## Hf$_3$Pd$_{12}$Hg (space group P4/mmm)
r2SCAN results
magnetic moment per formula unit: 0.00 μB

## YbSb₂O₄Cl (space group P4/mmm)
r2SCAN results
magnetic moment: 0.00 μB per formula unit

## La$_2$O$_2$Te (space group I4/mmm)
HSE06+D3 results
magnetic moment per formula unit: 0.00 μB

## Ba(BF4)2 (space group C2/m)
PBE results
total magnetic moment: 0.00 μB per formula unit

## CdPaPuO$_6$ (space group P4$_2$nm)
r2SCAN results
net magnetic moment per formula unit: 0.00 μB

## GdTiNbO$_6$ (space group P2$_1$/c)
HSE06 results
remark: the magnetic order is undecided
net magnetic moment: 0.00 μB/formula unit

## ZnGa$_2$O$_4$ spinel
HSE06 results
net moment per formula unit: 0.00 μB

## Hf$_5$Ge$_3$Si (space group P6$_3$/mcm)
BEEF-vdW results
net magnetic moment per formula unit: 0.00 μB

## BaZr(BO$_3$)$_2$ (space group R$\bar{3}$)
r2SCAN results
net magnetic moment: 0.00 μB/formula unit

## Co5Si (space group Pmmn)
r2SCAN results
net moment: 8.24 μB per formula unit

## MgMnTiO4 (space group Imma)
r2SCAN results
magnetic moment: 0.00 μB/formula unit

## HfMoO$_4$(TeO$_3$) (space group P1)
r2SCAN+D4 results
magnetic moment per formula unit: 0.00 μB

## CsKCoCl4 (space group P21/m)
r2SCAN+U+rVV10 results
total magnetic moment: 0.00 μB/formula unit

## RuO$_2$ (space group I$\bar{4}$2d)
r2SCAN results
net magnetic moment: 0.00 μB per formula unit

## NaBiSe2 (space group C2/c)
r2SCAN results
magnetic moment: 0.00 μB per formula unit

## Au$_2$ZrAl (space group Pmmn)
r2SCAN results
total spin moment: 0.00 μB per formula unit

## Sn3Mo4Te8Cl6 (space group P312)
r2SCAN+rVV10 results
net moment: 0.00 μB/formula unit

## Li$_2$Yb$_5$O$_4$(BO$_3$)$_3$ (space group P2$_1$/m)
r2SCAN results
total magnetic moment: 2.00 μB/formula unit

## TlOCl (space group Pmmn)
r2SCAN results
magnetic moment: 0.00 μB/formula unit

## Co$_5$Al$_2$In (space group I4/mmm)
HSE06 results
remark: another spin order may be lower
net moment per formula unit: 8.63 μB

## Ra2YBiO6 (space group Fm-3m)
r2SCANh results
total magnetic moment per formula unit: 0.00 μB

## 2H delafossite AgInO$_2$
r2SCAN results
magnetic moment per formula unit: 0.00 μB

## Li$_8$HfO$_6$ (space group R$\bar{3}$)
r2SCAN results
total spin moment: 0.00 μB per formula unit

## Fr2KMn2F7 (space group I4/mmm)
r2SCAN+U results
net moment per formula unit: 0.00 μB